First-principles data

AlBr2I (space group P-1) (at 2 GPa) was studied in TASK, where its calculated energy band gap equals 5.26 eV.

Within HSE06, SrBiMn2O6 (space group Cm) is found to have a calculated energy gap for one spin direction of 4.29 eV.

C13H11F6N4P (space group P21/m) was studied in r2SCAN+rVV10, where its minimum carbon–hydrogen bond distance d_min equals 1.07 Å, its minimum carbon–nitrogen bond distance d_min equals 1.32 Å and its minimum phosphorus–fluorine bond distance d_min equals 1.61 Å.

Within r2SCAN+rVV10, a film of NaCl-type ThP(100) on cubic MgSe(100) (remark: this method failed a lab check: work of separation) is found to have an ideal work of separation of 0.560 J/m2.

Ir2Ni2Rh (space group P-3m1) was studied in r2SCAN, where its local magnetic moment on Ni equals 0.82 μ_B, its local magnetic moment on Rh equals -0.21 μ_B and its local magnetic moment on Ir equals 0.13 μ_B.

Na2Ni2PaS4 (space group C2/m) was studied in HSE06, where its calculated energy band gap equals 0.87 eV.

Within r2SCAN+rVV10, CuInSe4Sn (space group Imma) is found to have a main component Vzz of the EFG tensor at Cu of -0.82 ×10²¹ V/m², a copper electric field gradient (EFG) asymmetry parameter of 0.88, a modulus of the copper nuclear quadrupole coupling e²Qq/h of 4.35 MHz, a frequency of the uppermost Cu NQR line of 2.44 MHz, a main component Vzz of the EFG tensor at In of 2.20 ×10²¹ V/m² and an indium electric field gradient (EFG) asymmetry parameter of 0.01.

Within PBEsol+SOC, MnRu2Al (space group R-3m) is found to have a magnetic moment per atom of 0.00 μB/atom.

Pt3Sc2Si2 (space group Pbam) was studied in r2SCAN, where its ρ equals 10.82 g cm⁻³, its energy relative to the most stable decomposition products equals -35 meV atom⁻¹, its E_coh per atom equals 6.19 eV/atom and its N(EF) equals 0.17 per eV per atom.

A (0001) film of NbRu3 (≈9 Å thick, Ru → Cu substitution at the outermost Ru sites) was studied in PBEsol, where its average nearest-neighbor distance equals 2.548 Å, its thickness between the outermost atoms equals 6.370 Å and its nearest-neighbor distance between a substituted site and the rest of the film equals 2.613 Å.

ThV2O6 (space group C2/m) was studied in r2SCAN+U, where its magnetic moment per atom equals 0.22 μB/atom.

CsCu3S2 (space group P-3m1) was studied in r2SCAN+rVV10, where its elastic modulus c11 equals 42.7 GPa, its elastic modulus c12 equals 13.4 GPa, its elastic modulus c13 equals 17.3 GPa, its elastic modulus c33 equals 21.1 GPa, its elastic modulus c44 equals 19.1 GPa and its elastic modulus c14 equals -12.6 GPa.

Within r2SCAN, AlMo2V (space group P42/mmc) is found to have a free-carrier plasma energy without interband screening of 2.72 eV, a lowest unscreened intraband plasma energy over electric-field directions of 2.49 eV, a lowest volume plasmon energy Ep of 20.95 eV, an absorptance averaged over the solar spectrum in the opaque limit of 38 %, a VLT (10 nm film) of 14 % and a hyperbolic window width of 0.00 eV.

Ag on Nb's site in Ag3NbS4 (space group P-43m) was studied in HSE06 (remark: further charges may be stable), where its (2-/3-) level relative to the valence band maximum equals 2.45 eV and its (2-/3-) level's depth below the conduction band minimum equals 0.11 eV.

Within r2SCAN with HSE06 band edges, a C-on-N substitution in LiN3Si2 (space group Cmc21) (8b (0.2, 0.36, 0.13)) is found to have a (+/0) level relative to the valence band maximum of 0.44 eV, a (+/0) level's depth below the conduction band minimum of 6.07 eV, a (0/-) level relative to the valence band maximum of 2.10 eV and a (0/-) level's depth below the conduction band minimum of 4.40 eV.

Within r2SCAN+U, B4O8U (space group C2/c) (at T = 600 K) is found to have a lattice thermal conductivity (kL) of 6.4 W/(m K), a lattice thermal conductivity κ_pure of isotopically pure material of 6.4 W/(m K), a lattice thermal conductivity at a grain size of 100 nm of 5.0 W/(m K), a lattice heat diffusivity of 1.6 mm²/s, an isochoric heat capacity Cv of 3.91 MJ/(m³ K) and a heat-capacity-weighted mean anharmonic linewidth relative to frequency (%) of 1.7.